1. monoclinic Cu1 In1 Se3 Ti1 (P21/m, no. 11): DFT (r2SCAN) shear modulus μ 18.5 GPa, Young's modulus 47.4 GPa, ν 0.29, ρ 5.69 g cm⁻³, bulk modulus B 34.5 GPa, A^U 3.1
2. cubic H6 Os1 Sr2 (Fm-3m, no. 225): DFT (r2SCAN) shear modulus μ 34.4 GPa, Young's modulus 85.1 GPa, ν 0.24, ρ 5.58 g cm⁻³, bulk modulus B 54.2 GPa, A^U 0.12
3. orthorhombic Cr3 V1 W1 (Cmcm, no. 63): DFT (r2SCAN) shear modulus μ 110 GPa, Young's modulus 269 GPa, ν 0.23, ρ 9.87 g cm⁻³, bulk modulus B 165 GPa, A^U 0.32
4. monoclinic Ag2 Hg1 S2 Se2 Si1 (C2, no. 5): DFT (r2SCAN) shear modulus μ 14.1 GPa, Young's modulus 38.7 GPa, ν 0.37, ρ 5.79 g cm⁻³, bulk modulus B 48.5 GPa, A^U 0.45
5. monoclinic Nb1 Ni2 Se3 (P21/m, no. 11): r2SCAN+rVV10 shear modulus μ 22 GPa, Young's modulus 57 GPa
6. hexagonal Hg1 Pb3 Zr5 (P63/mcm, no. 193): DFT (r2SCAN) shear modulus μ 59 GPa, Young's modulus 149 GPa
7. orthorhombic Ga3 Pt1 V12 (Pmmm, no. 47): DFT (r2SCAN) shear modulus μ 76.2 GPa, Young's modulus 198 GPa, ν 0.30, ρ 7.72 g cm⁻³, bulk modulus B 164 GPa, A^U 0.31
8. monoclinic As1 Au1 Te4 (C2/m, no. 12): r2SCAN+rVV10 shear modulus μ 21.9 GPa, Young's modulus 59.1 GPa, ν 0.35, ρ 8.16 g cm⁻³, bulk modulus B 65.2 GPa